ThPdSn (space group Pnma) by DFT-LDA -> unit-cell volume (Z = 4) 268.4 Å³
SnSi₃CGe₃ (space group P3m1) by DFT (PBEsol) -> unit-cell volume 158.4 Å³, number of atoms in the cell 8
Ti₂CuAl₃ (space group P2/m) by SOGGA -> unit-cell volume 88.74 Å³, number of formula units Z 1
GaNb(PO₄)₂(SO₄) (space group Cc) by r2SCAN meta-GGA -> unit-cell volume (Z = 4) 921.4 Å³, volume per atom 13.55 Å³
Mg2ZnN2 (space group I4/mmm) by PET-OMat-S (machine-learned potential) -> unit-cell volume (10 atoms) 122.1 Å³, volume per atom 12.21 Å³
Ti₄ZrMo₃C₄ (space group R3m) by r2SCAN+SOC -> unit-cell volume (hexagonal axes) 477.8 Å³, number of formula units Z 3
LiF (lithium fluoride) (space group P6₃/mmc) by r2SCAN meta-GGA -> unit-cell volume 31.92 Å³, number of formula units Z 2, volume per atom 7.980 Å³
fcc copper by GFN1-xTB (tight binding) -> unit-cell volume (4 atoms) 55.90 Å³